Simulation summary

Crystal & Space group & Functional & Result \\
\hline
CsRb$_{2}$GdF$_{6}$ & C2/m & r2SCAN & mean Bader basin volume (Cs) 37.0 Å³; mean Bader basin volume (Rb) 28.5 Å³; mean Bader basin volume (Gd) 14.8 Å³; mean Bader basin volume (F) 19.2 Å³ \\
CuPtGaO4 & Imma & r2SCAN+U & mean Bader basin volume (Cu) 13.5 Å³; mean Bader basin volume (Pt) 12.8 Å³; mean Bader basin volume (Ga) 7.1 Å³; mean Bader basin volume (O) 11.1 Å³ \\
CsNaTe & P4/nmm & r2SCAN+rVV10 & mean Bader basin volume (Cs) 42.8 Å³; mean Bader basin volume (Na) 10.7 Å³; mean Bader basin volume (Te) 63.6 Å³ \\
C$_{6}$H$_{11}$NO$_{2}$ & P-1 & r2SCAN+rVV10 & mean Bader basin volume (C) 7.5 Å³; mean Bader basin volume (H) 5.3 Å³; mean Bader basin volume (O) 16.8 Å³; mean Bader basin volume (N) 12.6 Å³ \\
WTe$_{3}$ & P2$_{1}$/c & r2SCAN+rVV10 & mean Bader basin volume (W) 16.7 Å³; mean Bader basin volume (Te) 31.5 Å³ \\
NaBeVO$_{4}$ & I-4 & r2SCAN & mean Bader basin volume (Na) 9.2 Å³; mean Bader basin volume (Be) 1.4 Å³; mean Bader basin volume (V) 7.5 Å³; mean Bader basin volume (O) 17.6 Å³ \\
Ba$_{4}$Rh$_{2}$In$_{3}$ & C2/m & r2SCAN & mean Bader basin volume (Ba) 35.4 Å³; mean Bader basin volume (Rh) 27.9 Å³; mean Bader basin volume (In) 34.2 Å³ \\
Cs$_{2}$LiMnS$_{4}$ & Fddd & r2SCAN+rVV10 & mean Bader basin volume (Cs) 38.5 Å³; mean Bader basin volume (Li) 3.4 Å³; mean Bader basin volume (Mn) 10.2 Å³; mean Bader basin volume (S) 35.3 Å³ \\
chalcopyrite zinc silicon diphosphide & - & r2SCAN & mean Bader basin volume (Zn) 14.2 Å³; mean Bader basin volume (Si) 8.7 Å³; mean Bader basin volume (P) 26.4 Å³ \\
VFe$_{4}$Ga & Cmmm & r2SCAN & mean Bader basin volume (V) 10.6 Å³; mean Bader basin volume (Fe) 12.4 Å³; mean Bader basin volume (Ga) 13.7 Å³ \\
Cr2OCl2 & Fddd & r2SCAN+U & mean Bader basin volume (Cr) 12.6 Å³; mean Bader basin volume (O) 12.9 Å³; mean Bader basin volume (Cl) 28.1 Å³ \\
NiPSe & P2$_{1}$3 & r2SCAN & mean Bader basin volume (Ni) 10.9 Å³; mean Bader basin volume (P) 16.1 Å³; mean Bader basin volume (Se) 19.3 Å³ \\
Sr$_{2}$RhCu$_{6}$Zn & C2/m & r2SCAN & mean Bader basin volume (Sr) 19.6 Å³; mean Bader basin volume (Rh) 24.8 Å³; mean Bader basin volume (Cu) 17.1 Å³; mean Bader basin volume (Zn) 18.7 Å³ \\
BaZn$_{2}$GaSn & I4mm & r2SCAN & mean Bader basin volume (Ba) 26.9 Å³; mean Bader basin volume (Zn) 19.4 Å³; mean Bader basin volume (Ga) 22.6 Å³; mean Bader basin volume (Sn) 30.8 Å³ \\
NiTa3S6 & P6322 & r2SCAN & mean Bader basin volume (Ni) 10.3 Å³; mean Bader basin volume (Ta) 13.0 Å³; mean Bader basin volume (S) 20.7 Å³ \\
La$_{3}$PtIn$_{11}$ & P4/mmm & r2SCAN & mean Bader basin volume (La) 23.5 Å³; mean Bader basin volume (Pt) 25.5 Å³; mean Bader basin volume (In) 26.6 Å³ \\